DFT results

At the r2SCAN+rVV10 level, TlTaSe3 (C2221) shows a net magnetic moment per formula unit of 0.00 μB.
According to r²SCAN, tetragonal Mn4FeRh5 (P4/mmm) has a magnetic moment per formula unit of 21.6 μB.
At the r²SCAN level, tetragonal Pd4Co5 (I4/mmm) (remark: another spin order may be lower) shows a magnetic moment per formula unit of 10.89 μB.
According to r2SCAN+rVV10, monoclinic cadmium metaphosphate (CdP2O6) (C2/c) has a magnetic moment per formula unit of 0.00 μB.
At the GGA-PBE level, monoclinic tetrachloroplumbane (PbCl4) (C2/c) shows a total magnetic moment of 0.00 μB/formula unit.
According to LDA, tetragonal calcium ruthenium trioxide (CaRuO3) (I4/mcm) has a magnetic moment per formula unit of 1.26 μB.
According to HISS, orthorhombic CoC4N2H4Br2 (Cmmm) (remark: another spin order may be lower) has a magnetic moment per formula unit of 1.00 μB.
According to r2SCAN+U, tetragonal LiMnCrF6 (P-42_1m) has a total magnetic moment per formula unit of 0.00 μB.
According to optB86b-vdW, hexagonal NaSnN (P6_3mc) has a net magnetic moment of 0.00 μB/formula unit.
At the r²SCAN level, Hf4Ru3Rh (Im-3m) shows a net moment per formula unit of 0.00 μB.
At the HSEsol level, orthorhombic RbMg2AlSe4 (Ama2) shows a net moment of 0.00 μB per formula unit.
At the r²SCAN level, orthorhombic CoSn4 (Ccce) shows a net moment of 0.00 μB per formula unit.